DFT results

With DFT (r2SCAN), we obtain for NiCu [P63/mmc] a field gradient Vzz (Ni) of -4.83 ×10²¹ V/m², a field gradient's asymmetry (Ni) of 0.00, a quadrupole coupling size (Ni) of 18.9 MHz, a highest NQR line (Ni) of 9.45 MHz, a field gradient Vzz (Cu) of -0.62 ×10²¹ V/m² and a field gradient's asymmetry (Cu) of 0.00.
Calculations on the Ta-Ru-Ga compound Ta2Ru3Ga [P4/mmm] with DFT (r2SCAN) yield a field gradient Vzz (Ta) of 7.83 ×10²¹ V/m², a field gradient's asymmetry (Ta) of 0.00, a quadrupole coupling size (Ta) of 600 MHz, a highest NQR line (Ta) of 129 MHz, a field gradient Vzz (Ga) of -3.77 ×10²¹ V/m² and a field gradient's asymmetry (Ga) of 0.00.
With r2SCAN+U, we obtain for actinium nickel gallium oxide (Ac4NiGa3O12) [I4/mmm] a field gradient Vzz (Ni) of 8.79 ×10²¹ V/m², a field gradient's asymmetry (Ni) of 0.00, a quadrupole coupling size (Ni) of 34.4 MHz, a highest NQR line (Ni) of 17.2 MHz, a field gradient Vzz (Ac) of -2.79 ×10²¹ V/m² and a field gradient's asymmetry (Ac) of 0.76.
Calculations on SrMgAu [Pnma] with DFT (r2SCAN) yield a field gradient Vzz (Sr) of 3.30 ×10²¹ V/m², a field gradient's asymmetry (Sr) of 0.27, a quadrupole coupling size (Sr) of 24.3 MHz, a highest NQR line (Sr) of 4.03 MHz, a field gradient Vzz (Mg) of -0.37 ×10²¹ V/m² and a field gradient's asymmetry (Mg) of 0.29.